DFT results

r2SCAN+rVV10 gives GeTe4Y in Cmc21, No. 36 a calculated band gap in the presence of spin-orbit coupling of 0.00 eV.